Simulation summary

- double perovskite LiLa2IrO6: DFT (PBE) net moment per formula unit 2.0 μB